Calculated properties

Nd2TiN2S2 (I4/mmm)
functional: r²SCAN
unit-cell volume: 237.2 Å³
number of atoms in the cell: 14

H2Si2O3 (I213)
functional: PBE
unit-cell volume: 640.6 Å³
number of formula units Z: 4

Tl4OBr2 (I4/mmm)
functional: r²SCAN
unit-cell volume (14 atoms): 481.3 Å³

SnGeSe2 (P4/mmm)
functional: rSCAN
unit-cell volume: 99.16 Å³
number of formula units Z: 1

CuAgAl2STe3 (P1)
functional: MACE-MPA-0 (machine-learned potential)
unit-cell volume (8 atoms): 218.4 Å³

NaCl-type mercuric selenide
functional: r²SCAN
unit-cell volume (8 atoms): 189.1 Å³

NiAgBi2 (P-3m1)
functional: r2SCAN+rVV10
unit-cell volume (Z = 1): 88.64 Å³

CoV2RuO6 (R3)
functional: PET-OMat-S (machine-learned potential)
unit-cell volume (hexagonal axes, 30 atoms): 315.5 Å³

Ni4SiP6S (R3)
functional: r²SCAN
unit-cell volume (hexagonal axes, 36 atoms): 487.8 Å³
volume per atom: 13.55 Å³

La2SeF4 (R-3m)
functional: HSE06+D3
unit-cell volume (hexagonal axes, Z = 3): 342.7 Å³
volume per atom: 16.32 Å³

antifluorite sodium sulphide
functional: PET-MAD-S 1.6 (machine-learned potential)
unit-cell volume (12 atoms): 275.8 Å³

MnZrSiO5 (P-1)
functional: PBE+U
unit-cell volume (Z = 2): 214.6 Å³
volume per atom: 13.41 Å³

Ca2TeSe (P4/mmm)
functional: r2SCAN+rVV10
unit-cell volume: 347.6 Å³
number of formula units Z: 3

ordered SnHf0.5Zr0.5O3 (P4/mmm)
functional: PBEsol
unit-cell volume (10 atoms): 138.8 Å³

niobium ditelluride (P-3m1)
functional: r2SCAN+D4
unit-cell volume: 338.2 Å³
number of formula units Z: 4

RbAg3Te2 (P-1)
functional: r2SCAN+rVV10
unit-cell volume (12 atoms): 336.8 Å³
volume per atom: 28.07 Å³

PtPdSi2 (Pmc2_1)
functional: PBE
unit-cell volume: 122.1 Å³
number of atoms in the cell: 8
volume per atom: 15.27 Å³

ordered Ge0.5SiSn0.5C (P3m1)
functional: SevenNet-0 (machine-learned potential)
unit-cell volume: 93.92 Å³
number of atoms in the cell: 6

CsTl4Sb2 (R-3m)
functional: r2SCAN+rVV10
unit-cell volume (hexagonal axes, 21 atoms): 758.1 Å³
volume per atom: 36.10 Å³

Tl2VF6 (Fm-3m)
functional: r²SCAN
unit-cell volume (36 atoms): 610.9 Å³

Ca2IrB (R3m)
functional: r2SCAN+rVV10
unit-cell volume (hexagonal axes, 12 atoms): 268.0 Å³

4H-tin(IV) sulfide
functional: HSE06+D3
unit-cell volume (6 atoms): 130.9 Å³

Li4Ag3Fe2Cr3O16 (R3m)
functional: r2SCAN+U
unit-cell volume (hexagonal axes): 926.5 Å³
number of formula units Z: 3
volume per atom: 11.03 Å³

ditantalum silicide (I4/mcm)
functional: PET-OMAD-S (machine-learned potential)
unit-cell volume: 189.8 Å³
number of atoms in the cell: 12
volume per atom: 15.82 Å³

BaNiPdP4 (I-4m2)
functional: r²SCAN
unit-cell volume (14 atoms): 261.6 Å³

Ni2PdPt3Sb6 (R-3)
functional: LDA
unit-cell volume (hexagonal axes): 682.7 Å³
number of formula units Z: 3

NbWCu2Al4 (C2)
functional: PBEsol
unit-cell volume (Z = 6): 693.0 Å³

Sc3Ru4Al12 (P6_3/mmc)
functional: r²SCAN
unit-cell volume (38 atoms): 604.2 Å³

Zr31TiN32 (Pm-3m)
functional: PBEsol
unit-cell volume: 750.1 Å³
number of atoms in the cell: 64

RbLiZnS2 (F222)
functional: HSE06
unit-cell volume: 438.5 Å³
number of atoms in the cell: 20
volume per atom: 21.93 Å³

CeScCdH7 (C2/m)
functional: r²SCAN
unit-cell volume (Z = 4): 401.2 Å³

FrAmBr6 (R-3m)
functional: r2SCAN+rVV10
unit-cell volume (hexagonal axes, Z = 3): 888.2 Å³
volume per atom: 37.01 Å³